Formula & Symmetry & Method & Result \\
\hline
L12 Cu$_{3}$Al & Pm$\bar{3}$m & PBEsol & volume of the conventional unit cell (4 atoms) 48.08 Å³; volume per atom 12.02 Å³ \\
Hg1 Te2 Zn1 & Cm & SevenNet-0 (machine-learned potential) & cell volume V 527.0 Å³; number of formula units Z 4 \\
Ti2CoNiSi2 & P21/m & r2SCAN & cell volume V (12 atoms) 154.5 Å³; volume per atom 12.88 Å³ \\
Cd2 Hg2 S3 Te1 & Pm & Stillinger-Weber (force field) & conventional cell volume 215.4 Å³; number of formula units Z 1; volume per atom 26.93 Å³ \\
Nb1 P1 & P$\bar{6}$m2 & PBEsol & cell volume V 31.12 Å³; number of formula units Z 1 \\
Al1 V1 W1 & I4mm & rev-vdW-DF2 & cell volume (6 atoms) 88.74 Å³ \\
Mn1 O5 Si1 Sr1 & P6$_{3}$/mmc & r2SCAN+U & conventional cell volume 362.9 Å³; number of atoms in the cell 32 \\
In2Al2P3Sb & Amm2 & PBEsol & unit cell volume 397.1 Å³; number of atoms in the cell 16; volume per atom 24.82 Å³ \\